First-principles data

## Be3 Cu2 Zr1 [P6/mmm]
r2SCAN, harmonic, at constant volume results
constant-volume heat capacity at 298 K (r2SCAN, harmonic approximation): 121.8 J/(mol K)

## IrZn [P-6m2], element: Zn
PET-OMAD, harmonic (on a structure that the potential relaxed and DFT didn't) results
ω_upper/ω_lower of the lowest phonon gap (MLIP, 1 if none): 1.04
ZPE (MLIP): 27.5 meV/atom
vibrational entropy at 298 K by a learned potential: 71.4 J/(mol K)
constant-volume heat capacity C_V at 298 K (MLIP, harmonic approximation): 47.6 J/(mol K)
average vibrational frequency of Zn from a machine-learning potential: 172 1/cm
√⟨u²⟩ per Cartesian direction for Zn at T = 298 K (machine-learned force field): 0.077 Å

## zircon-type LuVO4 [I41/amd]
DFT (PBEsol) results
lowest zone-centre optic mode frequency (negative when imaginary): 89.87 1/cm
directionally averaged linear coefficient of thermal expansion (CTE) at 300 K: 3.834 ×10⁻⁶ K⁻¹
Grüneisen parameter at 300 K: 0.686
Cp (300 K): 112.20 J/(mol K)
298.15 K entropy: 122.34 J/(mol K)
measured: linear thermal expansion coefficient 6.34 10⁻⁶/K (zircon, 298 to 1273 K, average over axes, high-temperature XRD)

## MnMo2O7 [R-3]
PET-OMat, harmonic (on a structure that the potential relaxed and DFT didn't) results
ω_upper/ω_lower of the lowest phonon gap (MLIP, 1 if none): 1.04
ZPE (MLIP): 64.4 meV/atom
vibrational entropy at 298 K by a learned potential: 254 J/(mol K)
constant-volume heat capacity C_V at 298 K (MLIP, harmonic approximation): 192 J/(mol K)